{"compound": "BaNiNpS₃", "space_group": "Cmcm, no. 63", "method": "r2SCAN", "rms vibrational amplitude of barium along a single axis at T = 298 K [Å]": 0.105, "rms vibrational amplitude of nickel along a single axis at T = 298 K [Å]": 0.102, "rms vibrational amplitude of neptunium along a single axis at T = 298 K [Å]": 0.075, "rms vibrational amplitude of sulfur along a single axis at T = 298 K [Å]": 0.089}
{"compound": "CuSe₃SnY", "space_group": "P2₁/m, no. 11", "method": "r2SCAN", "rms vibrational amplitude of yttrium along a single axis at T = 298 K [Å]": 0.111, "rms vibrational amplitude of copper along a single axis at T = 298 K [Å]": 0.148, "rms vibrational amplitude of selenium along a single axis at T = 298 K [Å]": 0.114}
{"compound": "Cs2LiGaF6", "space_group": "P-3m1", "method": "r2SCAN", "rms vibrational amplitude of cesium along a single axis at T = 298 K [Å]": 0.150, "rms vibrational amplitude of lithium along a single axis at T = 298 K [Å]": 0.152, "rms vibrational amplitude of gallium along a single axis at T = 298 K [Å]": 0.113, "rms vibrational amplitude of fluorine along a single axis at T = 298 K [Å]": 0.139}
{"compound": "Ge", "method": "r2SCAN", "rms vibrational amplitude of germanium along a single axis at T = 298 K [Å]": 0.085}
{"compound": "As₂Hf₃Ni₄Sb₂", "space_group": "I4̄2m, no. 121", "method": "r2SCAN", "rms vibrational amplitude of hafnium along a single axis at T = 298 K [Å]": 0.063, "rms vibrational amplitude of nickel along a single axis at T = 298 K [Å]": 0.072, "rms vibrational amplitude of antimony along a single axis at T = 298 K [Å]": 0.064, "rms vibrational amplitude of arsenic along a single axis at T = 298 K [Å]": 0.073}
{"compound": "BaK₄S₈V₂", "space_group": "Ibam, no. 72", "method": "r2SCAN+rVV10", "rms vibrational amplitude of potassium along a single axis at T = 298 K [Å]": 0.167, "rms vibrational amplitude of barium along a single axis at T = 298 K [Å]": 0.116, "rms vibrational amplitude of vanadium along a single axis at T = 298 K [Å]": 0.108, "rms vibrational amplitude of sulfur along a single axis at T = 298 K [Å]": 0.144}
{"compound": "TiRu3O8", "space_group": "Immm", "method": "r2SCAN", "rms vibrational amplitude of titanium along a single axis at T = 298 K [Å]": 0.075, "rms vibrational amplitude of ruthenium along a single axis at T = 298 K [Å]": 0.051, "rms vibrational amplitude of oxygen along a single axis at T = 298 K [Å]": 0.069}
{"compound": "lithiowodginite (LiO₈Ta₃)", "method": "r2SCAN", "rms vibrational amplitude of lithium along a single axis at T = 298 K [Å]": 0.148, "rms vibrational amplitude of tantalum along a single axis at T = 298 K [Å]": 0.066, "rms vibrational amplitude of oxygen along a single axis at T = 298 K [Å]": 0.080}